Computed values

compound  space group  system  theory  remark  result  observed
Ag2CaSiSe4  I222  -  r2SCAN+rVV10  -  C44 10.9 GPa; C55 13.1 GPa; C66 12.5 GPa  -
MnFeAl2  Cmmm  -  r²SCAN  -  Vzz(Mn) 4.90 ×10²¹ V/m²; quadrupole asymmetry parameter for manganese 0.12; magnitude of the Mn quadrupole coupling constant 39.1 MHz; position of the highest-frequency peak in the manganese NQR spectrum 11.7 MHz; Vzz(Fe) -3.19 ×10²¹ V/m²; quadrupole asymmetry parameter for iron 0.36  -
K2CaYbBi2 intermetallic  P-4m2  -  r2SCAN+rVV10  -  conduction-band effective mass 0.40 m_e  -
Cd2Zn3O5  I-4m2  -  HSE06  -  theoretical electronic band gap 1.59 eV  Cd0.4Zn0.6O (alloy, wurtzite, P63mc): optical gap = 2.95 eV (direct, electrodeposited polycrystalline film, optical transmission)
SrCa2Cu  P4/mmm  -  r²SCAN  -  quadrupole asymmetry parameter for strontium 0.00; quadrupole asymmetry parameter for calcium 0.00  -
MnP-type WP(011)  Pnma  -  r²SCAN  -  E_surf 1.72 J/m^2  -
gallium uranium bromide Ga2UBr6  P2_1/c  -  r2SCAN+U  -  spin splitting between the valence band edges 0.11 eV; energy of the other spin channel's band edge above the conduction band minimum 1.03 eV  -
rubidium lithium tin selenide RbLiSnSe3  P2_1/m  -  r2SCAN+rVV10  -  nearest-neighbour bond length d(Li–Se) 2.50 angstrom; nearest-neighbour bond length d(Sn–Se) 2.62 angstrom; nearest-neighbour bond length d(Rb–Se) 3.45 angstrom  -
ordered Mg0.5Cd0.5SnO3  R3  -  PBEsol  -  conduction-band effective mass 0.23 m_e  -
t-ZrO2  -  Al_i defect  HSE06  further charges may be stable  (1+/3+) defect level above the top of the valence band 5.01 eV; (1+/3+) defect level below the bottom of the conduction band 0.72 eV  -
orthorhombic PtGe(101)/W(110) (Im-3m) junction  -  -  r2SCAN+rVV10  -  W_sep 4.00 J/m^2; minimum distance across the interface d_min 2.60 angstrom; contact potential difference -0.0245 eV  -
Ge25Si8Te40.9Se26.1 glass  -  -  HSE06  a learned potential made the glass  theoretical bandgap without tail states 1.500 eV  -
Pr4NS3Cl3  P6_3mc  -  r²SCAN  -  ν of the strongest IR band 505 cm⁻¹; band strength A of the most intense IR absorption 1659 km/mol; total IR intensity 6708 km/mol; highest longitudinal-optic (LO) polar mode frequency 541 cm⁻¹  -
tantalum selenide TaSe2  P6_3/mmc  -  r2SCAN+rVV10  -  exfoliation energy normalised by in-plane area 22.1 meV Å⁻²; exfoliation energy per atom 76 meV per atom; single-layer ionisation potential 5.69 eV  -
orthorhombic K2Se3(110)/trigonal AgScSe2(0001) interface, coincidence cell 2  -  -  r2SCAN+rVV10 with HSE06 band edges  -  band offset VBM(film) − VBM(substrate) -1.29 eV; band offset CBM(film) − CBM(substrate) -1.16 eV  -
Sc2Zr3Ni2 intermetallic  C2/m  -  r²SCAN  -  bulk modulus B0 94 GPa  -